Calculated properties

Bi4GeS7 in C2/m was studied in vdW-DF-cx, where its volume of the unit cell equals 582.7 Å³ and its number of formula units Z equals 2.

Within DFT (r2SCAN), Pd₂Cu₅Ga in Pbam, #55 is found to have a unit cell volume of 202.6 Å³, a number of atoms in the cell of 16 and a volume per atom of 12.66 Å³.

Zr₈CoPd₆Au₂Pb₈ in P4̄2m, #111 was studied in DFT-PBEsol, where its unit cell volume equals 535.8 Å³ and its number of formula units Z equals 1.

Within PET-MAD-S 1.6 (machine-learned potential), Sn7Si5 in Pm is found to have a unit cell volume of 337.9 Å³ and a number of formula units Z of 1.

Cu3Au-type TiPt₃ was studied in DFT (LDA), where its unit cell volume equals 57.97 Å³ and its number of formula units Z equals 1.

Within DFT (r2SCAN), Hf₅TaFe₆ in Cmmm, #65 is found to have a cell volume of 365.5 Å³ and a number of atoms in the cell of 24.

LuSF in P4/nmm, #129 was studied in DFT (r2SCAN), where its unit cell volume (6 atoms) equals 91.91 Å³.

Within r2SCAN+rVV10, CsScP₂S₆ in P312, #149 is found to have a volume of the conventional unit cell of 289.5 Å³, a number of atoms in the cell of 10 and a volume per atom of 28.95 Å³.

Within DFT (r2SCAN), Au₅BO₄ in C2, #5 is found to have a unit cell volume of 2322 Å³ and a number of atoms in the cell of 160.

Within DFT (r2SCAN), BaSr₂Ca₆ in P4₂/mnm, #136 is found to have a cell volume of 870.7 Å³ and a number of atoms in the cell of 18.

Cu₂O (cuprous oxide) in Pn3̄m, #224 was studied in DFT-PBE, where its conventional cell volume (Z = 2) equals 80.70 Å³.

CmSb₃S₆ in P2₁/m, #11 was studied in r2SCAN+rVV10, where its cell volume V (20 atoms) equals 495.2 Å³.

PbHg₆Al₈Te₂₀ in I4̄, #82 was studied in r2SCAN+rVV10, where its unit-cell volume (70 atoms) equals 2292 Å³.

CsAuCl2 in Cccm was studied in r2SCAN+rVV10, where its cell volume V equals 514.7 Å³, its number of formula units Z equals 4 and its volume per atom equals 32.17 Å³.

cubic perovskite SrNbO₃ in Pm3̄m, #221 was studied in SevenNet-l3i5 (machine-learned potential), where its cell volume V (Z = 1) equals 68.45 Å³.

Ni5Be4B in C2/m was studied in DFT (r2SCAN), where its volume of the unit cell (20 atoms) equals 169.4 Å³.

Within PET-OMAD-S+D3(BJ) (machine-learned potential), Cu₂ZnSnSe₂S₂ in P1, #1 is found to have a unit cell volume of 162.0 Å³ and a number of formula units Z of 1.

cubic potassium niobate was studied in PET-OMat-S+D3(BJ) (machine-learned potential), where its unit cell volume (Z = 1) equals 65.59 Å³ and its volume per atom equals 13.12 Å³.

Y₂CrN in C2/m, #12 was studied in DFT (r2SCAN), where its volume of the conventional unit cell (8 atoms) equals 163.9 Å³.

Within DFT (r2SCAN), Fe₂RuRh₉ in P4/mmm, #123 is found to have a volume of the conventional unit cell (12 atoms) of 162.5 Å³ and a volume per atom of 13.54 Å³.

AuRhS2 in P2/c was studied in optB88-vdW, where its unit cell volume equals 152.7 Å³ and its number of atoms in the cell equals 8.

BiCrO3 in R3c was studied in PET-OMat-S (machine-learned potential) (remark: not the ground state), where its unit-cell volume (hexagonal axes) equals 375.1 Å³ and its number of formula units Z equals 6.

Within DFT (r2SCAN), Mg₂CdHgTe₄ in P3m1, #156 is found to have a volume of the conventional unit cell of 276.9 Å³ and a number of atoms in the cell of 8.

V₃TiC₂Ge₂ in P3m1, #156 was studied in r2SCAN+SOC, where its unit-cell volume equals 96.71 Å³ and its number of atoms in the cell equals 8.

Within DFT (r2SCAN), Cu₂CdGeTe₂Se₂ in C2, #5 is found to have a unit cell volume (16 atoms) of 412.0 Å³ and a volume per atom of 25.75 Å³.

Within DFT (LDA), PtIrSi2 in Pmn21 is found to have a unit cell volume of 114.8 Å³ and a number of atoms in the cell of 8.

Within DFT (r2SCAN), Ta₃Co₂OsN in Fd3̄m, #227 is found to have a cell volume V of 1467 Å³, a number of atoms in the cell of 112 and a volume per atom of 13.10 Å³.

Within r2SCAN+rVV10, C₆H₈FeN₁₀O₂S₂ in C2/c, #15 is found to have a volume of the conventional unit cell of 1389 Å³ and a number of formula units Z of 4.

Within DFT (r2SCAN), CaTaN2 in Pnma is found to have a unit cell volume (16 atoms) of 204.3 Å³.

Nd₂Co₂Pt₆As in Amm2, #38 was studied in DFT-PBE, where its cell volume V (Z = 2) equals 401.3 Å³ and its volume per atom equals 18.24 Å³.

tetragonal spinel Cu₂GeO₄ was studied in DFT (r2SCAN), where its cell volume (Z = 4) equals 302.4 Å³.

Within LAK, Cd₅STe₄ in I4̄m2, #119 is found to have a cell volume V of 701.0 Å³ and a number of atoms in the cell of 20.